Simulation summary

With r²SCAN, we obtain for YCuTeS (P21/c) a hole effective mass at 13° from [101] of 0.29 m_e, a hole eff. mass (b direction) of 1.5 m_e and a hole effective mass at 23° from [10−1] of 1.7 m_e.

With r²SCAN, we obtain for L11 PdPt (remark: the magnetic order is undecided) a net magnetic moment μ of 0.37 μ_B/atom.

Calculations on BaLa2PtO5 (P4/mbm) with r²SCAN yield an energy above the convex hull of 0.0 meV per atom, an atomization energy per atom of 6.21 eV atom⁻¹, a ρ_calc of 8.08 g/cm3 and a formation energy E_f calculated with spin–orbit coupling (SOC) of -2.901 eV atom⁻¹.

With r²SCAN, we obtain for Nb2Ni3Ga (P6_3/mmc) a 4d orbital population per Nb atom (occupied states) of 4.3, an occupied Nb 4d band centre relative to EF of -2.29 eV, a 3d orbital population per Ni atom (occupied states) of 8.8, an occupied Ni 3d band centre relative to EF of -2.31 eV, a 4s orbital population per Ga atom (occupied states) of 1.2 and an occupied Ga 4s band centre relative to EF of -7.63 eV.